Simulation summary

CaCdSnO<sub>4</sub> (Imma); r2SCAN; average Bader volume of Ca: 14.1 Å^3; average Bader volume of Cd: 14.9 Å^3; average Bader volume of Sn: 10.3 Å^3; average Bader volume of O: 15.4 Å^3
Ba<sub>2</sub>NiPaS<sub>5</sub> (Cmc2<sub>1</sub>); r2SCAN+rVV10; largest sphere-integrated spin magnetisation: 0.80 μB; relative energy of the lowest-lying non-altermagnetic spin structure (lowest altermagnet taken as zero): -36 meV per magnetic atom
K<sub>4</sub>Mn<sub>2</sub>O<sub>7</sub> (C2/m); r2SCAN+U; CB effective mass m<sub>e</sub>* at 5° from the a* direction: 5.5 m_0; b-axis electron effective mass: 8.7 m_0; electron effective mass at 5° from the c axis: 21 m_0
LaMnRhSi2 (I-4m2); r2SCAN; average net Bader charge per La atom: 1.51 e; average net Bader charge per Mn atom: 0.50 e; average net Bader charge per Rh atom: -1.04 e; average net Bader charge per Si atom: -0.48 e
Ca2 O6 Re1 Ti1 (#14); r2SCAN; computed energy band gap: 0.38 eV
Hg<sub>2</sub>CdZnTe<sub>4</sub> (I-4); PBEsol; incompressibility: 44 GPa
Mg<sub>2</sub>Si<sub>2</sub>AsP<sub>3</sub> (C2), 300 K; r2SCAN; phonon frequency below which 50% of the heat is carried: 58 1/cm; phonon frequency below which 90% of the heat is carried: 153 1/cm
Sr2CrO4 (Pnma); r2SCAN+U; site-projected magnetic moment of Cr: 1.47 μB
CaNiPt<sub>2</sub>Al<sub>2</sub> (Cmmm); PBEsol; cell volume per atom: 16.4 A^3/atom
Fe<sub>2</sub>NbS<sub>3</sub> (P2<sub>1</sub>/m); HSE06; computed energy band gap: 0.20 eV
monoclinic samarium molybdate; r2SCAN; m<sub>h</sub>* (11° from a): 5.4 m_0; m<sub>h</sub>* (11° from c*): 12 m_0; hole effective mass along the b axis: 31 m_0
YAlN<sub>2</sub> (P3m1), uniaxial [1-100] strain of -3%; DD-RSH-CAM; computed minimum direct band gap: 3.873 eV
Pd<sub>8</sub>AgAs<sub>2</sub> (Cm); r2SCAN; cell volume per atom: 15.7 A^3/atom
Al<sub>4</sub>(P<sub>2</sub>S<sub>6</sub>)<sub>3</sub> (C2), 600 K; r2SCAN+rVV10; median mean free path Λ of thermal energy carriers: 37 nm; median group speed of heat-conducting phonon modes: 3.6 km s⁻¹; τ<sub>median</sub> of heat-conducting phonons: 8.8 ps
Au2HfAl (Fm-3m); r2SCAN; L* value: 81; CIELAB a* (+ red, − green): -1; CIELAB b* (+ yellow, − blue): 11; CIELAB chroma C*: 11
C<sub>16</sub>H<sub>22</sub>Br<sub>2</sub>N<sub>2</sub> (P-1); r2SCAN+rVV10; conduction-band density-of-states effective mass: 9.4 m_0; N<sub>c</sub> at 300 K: 7.2e+20 per cm³; ΔE to next CB: 0.01 eV; effective mass of a hole (m*<sub>h</sub>): 5.2 m_0; hole DOS effective mass: 5.2 m_0; valence-band effective DOS at 300 K: 3e+20 per cm³
Li<sub>2</sub>NiMn<sub>2</sub>AlO<sub>8</sub> (P2<sub>1</sub>); r2SCAN+U; modulus of elasticity in shear: 82 GPa; Young's modulus E: 209 GPa
C<sub>10</sub>H<sub>17</sub>N<sub>3</sub>O<sub>4</sub> (P2<sub>1</sub>); r2SCAN+rVV10; nearest-neighbour bond length d(H–O): 0.98 Å; nearest-neighbour bond length d(H–N): 1.02 Å; nearest-neighbour bond length d(C–H): 1.08 Å; nearest-neighbour bond length d(C–O): 1.24 Å; nearest-neighbour bond length d(C–N): 1.33 Å
La<sub>2</sub>Cu<sub>3</sub>Si (Fmmm); r2SCAN; lanthanum 5d density of states at the Fermi energy per eV per lanthanum atom: 1.03; lanthanum 4f density of states at the Fermi energy per eV per lanthanum atom: 0.089; copper 3d density of states at the Fermi energy per eV per copper atom: 0.12; silicon 3p density of states at the Fermi energy per eV per silicon atom: 0.52
amorphous Ti<sub>18.5</sub>Bi<sub>17.8</sub>O<sub>63.7</sub>; r2SCAN+rVV10 (remark: a learned potential made the glass; this method failed its lab check; its conductivities tend to be low); Allen–Feldman κ at 100 K: 0.350 W m-1 K-1; Allen–Feldman κ at 150 K: 0.494 W m-1 K-1; Allen–Feldman κ at 200 K: 0.600 W m-1 K-1; Allen–Feldman κ at 250 K: 0.676 W m-1 K-1; Allen–Feldman κ at 400 K: 0.797 W m-1 K-1; Allen–Feldman κ at 500 K: 0.834 W m-1 K-1
MgTi2Pd3 (P4/mmm); r2SCAN; electronic DOS at the Fermi energy: 0.71 per eV per atom
HfNb<sub>2</sub>Sb (Cmcm); r2SCAN; Sb NQCC (absolute value): 28.4 MHz; highest ν<sub>NQR</sub>(Sb): 7.66 MHz
Sr<sub>2</sub>YSbO<sub>6</sub> (R-3); r2SCAN; frequency of the highest polar LO mode: 733 1/cm
CsCuMgS2 (Cmme); r2SCAN; crystallographic density D<sub>x</sub>: 3.63 g cm⁻³; formation energy with respect to competing phases: 6 meV atom⁻¹; atomization energy per atom: 3.66 eV atom⁻¹